First-principles data

r2SCAN+U gives cubic Ni16VSi7O32 [#215] a FM stabilisation energy against the most favourable competing order of -11 meV per magnetic atom.
DFT (r2SCAN) predicts that orthorhombic GeMo2N4 [#41] has a FM stabilisation energy against the most favourable competing order of -176 meV per magnetic atom.